monoclinic InGaAl2S6 [Cm, monoclinic] was studied in DFT-PBE, where its unit cell volume equals 502.8 Å³, its number of atoms in the cell equals 20 and its volume per atom equals 25.14 Å³.

tetragonal TaIrNiZn [I-4m2, tetragonal] was studied in SevenNet-l3i5 (machine-learned potential), where its unit cell volume (8 atoms) equals 114.3 Å³.

Within PBE+D3, BaCuO2 [Cmcm] is found to have a unit cell volume (Z = 4) of 258.1 Å³.

Within MACE-MPA-0 (machine-learned potential), rhombohedral TlInP2 [R3m, rhombohedral] is found to have a unit cell volume (hexagonal axes) of 327.3 Å³ and a number of atoms in the cell of 12.

tetragonal CuAuLi8 [I4_1/a, tetragonal] was studied in r²SCAN+SOC, where its unit cell volume equals 634.7 Å³ and its number of atoms in the cell equals 40.

orthorhombic Na6Li5Cu3SnTe9 [C222_1, orthorhombic] was studied in HSEsol, where its unit cell volume equals 2378 Å³ and its number of formula units Z equals 4.

Within PBEsol+D3, rhombohedral SrZnSi2O6 [R-3, rhombohedral] is found to have a unit cell volume (hexagonal axes) of 361.4 Å³ and a number of formula units Z of 3.

Within DFT-PBEsol, rhombohedral In3Ga5As8 [R3m, rhombohedral] is found to have a unit cell volume (hexagonal axes) of 1188 Å³ and a number of formula units Z of 3.

Co3Zn2 [P41212] was studied in DFT-r2SCAN, where its unit cell volume (20 atoms) equals 239.8 Å³ and its volume per atom equals 11.99 Å³.

RbLaSn2S6 [P4/mmm] was studied in PET-OMat-S (machine-learned potential), where its unit cell volume (Z = 1) equals 256.5 Å³ and its volume per atom equals 25.65 Å³.

Within DFT-r2SCAN, Cr3NiRh4 [I4/mmm] is found to have a unit cell volume (16 atoms) of 210.6 Å³ and a volume per atom of 13.16 Å³.

Within DFT-PBEsol, LaAu6Si2 [P4/mmm] is found to have a unit cell volume (Z = 1) of 163.2 Å³.